First-principles data

Q: What does MACE-MPA-0+D3(BJ) (machine-learned potential) give for ordered VI0.25Br1.75 in No. 156 (remark: not the ground state)?
A: The cell volume per atom is 26.2 Å³ per atom.

Task: estimate the r2SCAN result for MgTi4AlN2 in No. 187.
Answer: color coordinate L* 75, CIE a* -1, b* 1 and CIELAB chroma C* 1

Q: What does r2SCAN give for AgPaVS4 in No. 74?
A: The dNN(Ag–S) is 2.49 Å, the dNN(V–S) is 2.51 Å and the dNN(Pa–S) is 2.62 Å.

Q: What does r2SCAN give for Pt9SnSb2 in No. 10?
A: The resistivity–mean free path product along the worst axis is 53.6 ×10⁻¹⁶ Ω m².

Task: estimate the r2SCAN result for Ti3RuPd2 in No. 123.
Answer: magnetic moment per atom 0.00 Bohr magnetons per atom

Q: What does r2SCAN give for Hf4Ni3Cu in Pmm2?
A: The Hf 5d contribution to N(EF) in states per eV per Hf atom is 0.76, the Ni 3d contribution to N(EF) in states per eV per Ni atom is 0.25 and the Cu 3d contribution to N(EF) in states per eV per Cu atom is 0.13.

Q: What does r2SCAN give for spinel MgRh2O4 (T = 600 K)?
A: The cutoff frequency for 50% of the phonon heat transport is 81 1/cm and the cutoff frequency for 90% of the phonon heat transport is 187 1/cm.

Q: What does r2SCAN give for TiTaNiPt in No. 99?
A: The G is 80.7 GPa, the Young's modulus is 214 GPa, the Poisson's ratio is 0.33, the density is 13.4 g/cm3, the bulk modulus is 205 GPa and the universal anisotropy is 0.86.

Q: What does r2SCAN shifted to the HSE06 gap give for SrZnO2 (strontium zinc oxide) in No. 152?
A: The static index of refraction (electronic only) is 1.84, the electronic dielectric constant is 3.40, the optical constant n at 589 nm is 1.88, the Δn (long-wavelength limit) is 0.003, the double refraction for 589 nm light is 0.004 and the Abbe number (νd) is 28.

Q: What does PBEsol give for BaTiSe3 (barium titanium selenide) in No. 194 (uniaxial [0001] strain of +2%, laterally clamped) (remark: doubtful)?
A: The density of electronic states g(E) within roughly 0.2 eV on either side of the Fermi level is 0.342 states/eV per atom.

Task: estimate the r2SCAN result for Mg6RuGa2 in No. 189.
Answer: cell volume per atom 18.6 Å³ per atom

Task: estimate the r2SCAN result for RbIn5S8(201) in No. 12.
Answer: surface energy per unit area 0.20 J m⁻²